Calculated properties

r²SCAN+rVV10 run on C10H12N4O5S in P1, No. 1 finished: energy above the convex hull = 192 meV per atom, cohesive energy of the solid = 4.81 eV/atom, volumetric mass density = 1.71 g/cc
r²SCAN run on CuCaO2 in P4/mmm, No. 123 finished: energy above the convex hull = 8 meV per atom, cohesive energy of the solid = 4.92 eV/atom, volumetric mass density = 4.84 g/cc
r²SCAN+rVV10 run on 4H-plumbous iodide in P63mc, No. 186 finished: energy above the convex hull = 0.0 meV per atom, cohesive energy of the solid = 2.74 eV/atom, volumetric mass density = 6.02 g/cc, formation energy E_f calculated with spin–orbit coupling (SOC) = -0.645 eV/atom; vs experiment: PbI2 (CdI2 type, P-3m1): formation enthalpy = -175 kJ/mol; PbI2 (P-3m1): cohesive energy = 139.7 kcal/mol; PbI2 (hexagonal, P-3m1): density = 6.097 g/cm³ (powder, 298 K, X-ray diffraction)
r²SCAN+rVV10 run on K2HgZn2Br6 in P-1 finished: energy above the convex hull = 61 meV per atom, cohesive energy of the solid = 2.58 eV/atom, volumetric mass density = 4.13 g/cc, formation energy E_f calculated with spin–orbit coupling (SOC) = -1.221 eV/atom
r²SCAN+rVV10 run on HgCaCs2Cl6 in Fm-3m, No. 225 finished: energy above the convex hull = 15 meV per atom, cohesive energy of the solid = 3.32 eV/atom, volumetric mass density = 3.95 g/cc, formation energy E_f calculated with spin–orbit coupling (SOC) = -2.078 eV/atom
r²SCAN+U run on CoFePO4F in Cc, No. 9 finished: energy above the convex hull = 2 meV per atom, volumetric mass density = 4.20 g/cc
r²SCAN run on Rh3GaLi4O8 in R-3m, No. 166 finished: energy above the convex hull = 2 meV per atom, cohesive energy of the solid = 4.63 eV/atom, volumetric mass density = 5.99 g/cc
r²SCAN+rVV10 run on PbSrLi2I6 in R3, No. 146 finished: energy above the convex hull = 28 meV per atom, cohesive energy of the solid = 3.02 eV/atom, volumetric mass density = 4.79 g/cc, formation energy E_f calculated with spin–orbit coupling (SOC) = -1.282 eV/atom
r²SCAN run on Cu2Ra2O3 in C2/m, No. 12 finished: energy above the convex hull = 3 meV per atom, cohesive energy of the solid = 4.48 eV/atom, volumetric mass density = 6.56 g/cc, formation energy E_f calculated with spin–orbit coupling (SOC) = -1.735 eV/atom
r²SCAN+rVV10 run on KAs2 in C2/m, No. 12 finished: energy above the convex hull = 19 meV per atom, cohesive energy of the solid = 2.80 eV/atom, volumetric mass density = 3.68 g/cc
r²SCAN run on ScYN2 in R-3m, No. 166 finished: energy above the convex hull = 59 meV per atom, cohesive energy of the solid = 6.44 eV/atom, volumetric mass density = 5.17 g/cc
r²SCAN run on NbScLaNaO6 in C2/m, No. 12 finished: energy above the convex hull = 0.0 meV per atom, cohesive energy of the solid = 6.56 eV/atom, volumetric mass density = 5.15 g/cc
r²SCAN+U run on K2NpO2Cl4 in C2/m finished: energy above the convex hull = 0.0 meV per atom, volumetric mass density = 3.61 g/cc
r²SCAN+rVV10 run on C8H16N6O6S2 in P-1, No. 2 finished: energy above the convex hull = 109 meV per atom, cohesive energy of the solid = 4.47 eV/atom, volumetric mass density = 1.71 g/cc
r²SCAN run on Sc3MnMg2S8 in C2/m, No. 12 finished: energy above the convex hull = 33 meV per atom, cohesive energy of the solid = 4.82 eV/atom, volumetric mass density = 2.78 g/cc
r²SCAN+U run on AgV2P3O12 in R-3c, No. 167 finished: energy above the convex hull = 0.0 meV per atom, volumetric mass density = 3.65 g/cc
r²SCAN run on AcLiP4O12 in C2/c, No. 15 finished: energy above the convex hull = 0.0 meV per atom, cohesive energy of the solid = 5.62 eV/atom, volumetric mass density = 3.74 g/cc, formation energy E_f calculated with spin–orbit coupling (SOC) = -2.688 eV/atom
r²SCAN+U run on CrSO4F in P-1, No. 2 finished: energy above the convex hull = 0.0 meV per atom, volumetric mass density = 3.39 g/cc
r²SCAN+rVV10 run on MgLiKBr4 in P21/m, No. 11 finished: energy above the convex hull = 78 meV per atom, cohesive energy of the solid = 3.20 eV/atom, volumetric mass density = 3.14 g/cc
r²SCAN+rVV10 run on UCu2Ba2Se5 in C2/m, No. 12 finished: energy above the convex hull = 0.0 meV per atom, cohesive energy of the solid = 4.78 eV/atom, volumetric mass density = 6.66 g/cc, formation energy E_f calculated with spin–orbit coupling (SOC) = -1.557 eV/atom
r²SCAN+rVV10 run on BiAuRb2 in Cmcm, No. 63 finished: energy above the convex hull = 0.0 meV per atom, cohesive energy of the solid = 2.49 eV/atom, volumetric mass density = 6.28 g/cc, formation energy E_f calculated with spin–orbit coupling (SOC) = -0.463 eV/atom
r²SCAN+rVV10 run on GaK3Te3 in P21/c, No. 14 finished: energy above the convex hull = 5 meV per atom, cohesive energy of the solid = 2.94 eV/atom, volumetric mass density = 3.67 g/cc, formation energy E_f calculated with spin–orbit coupling (SOC) = -1.033 eV/atom
r²SCAN+rVV10 run on MnBi3K3Se8 in R-3m, No. 166 finished: energy above the convex hull = 72 meV per atom, cohesive energy of the solid = 3.17 eV/atom, volumetric mass density = 5.20 g/cc, formation energy E_f calculated with spin–orbit coupling (SOC) = -0.748 eV/atom
r²SCAN+rVV10 run on ReNaKCl6 in P-31c, No. 163 finished: energy above the convex hull = 45 meV per atom, cohesive energy of the solid = 3.51 eV/atom, volumetric mass density = 3.05 g/cc, formation energy E_f calculated with spin–orbit coupling (SOC) = -1.514 eV/atom
r²SCAN run on K4RuO4 in I4/m finished: energy above the convex hull = 0.0 meV per atom, cohesive energy of the solid = 3.76 eV/atom, volumetric mass density = 3.28 g/cc
r²SCAN+rVV10 run on HfBa4As4 in P42/nmc, No. 137 finished: energy above the convex hull = 21 meV per atom, cohesive energy of the solid = 4.44 eV/atom, volumetric mass density = 5.42 g/cc, formation energy E_f calculated with spin–orbit coupling (SOC) = -1.349 eV/atom
r²SCAN+U run on Rb2MnH3P2O8F2 in P21, No. 4 finished: energy above the convex hull = 0.0 meV per atom, volumetric mass density = 3.34 g/cc
r²SCAN run on TbNaO2 in I41/amd, No. 141 (remark: 4f levels left out) finished: energy above the convex hull = 0.0 meV per atom, volumetric mass density = 6.46 g/cc
r²SCAN+rVV10 run on NpBeBa2S5 in Cmc21, No. 36 finished: energy above the convex hull = 43 meV per atom, cohesive energy of the solid = 5.16 eV/atom, volumetric mass density = 4.96 g/cc, formation energy E_f calculated with spin–orbit coupling (SOC) = -1.975 eV/atom
r²SCAN run on K3InPu2O9 in P-3m1 finished: energy above the convex hull = 61 meV per atom, cohesive energy of the solid = 4.84 eV/atom, volumetric mass density = 6.45 g/cc, formation energy E_f calculated with spin–orbit coupling (SOC) = -2.436 eV/atom
r²SCAN run on TiGdSbO6 in P312, No. 149 finished: energy above the convex hull = 15 meV per atom, cohesive energy of the solid = 5.95 eV/atom, volumetric mass density = 6.10 g/cc, formation energy E_f calculated with spin–orbit coupling (SOC) = -2.804 eV/atom
r²SCAN+rVV10 run on C6H7IO3 in P21, No. 4 finished: energy above the convex hull = 261 meV per atom, cohesive energy of the solid = 4.61 eV/atom, volumetric mass density = 2.36 g/cc, formation energy E_f calculated with spin–orbit coupling (SOC) = -0.335 eV/atom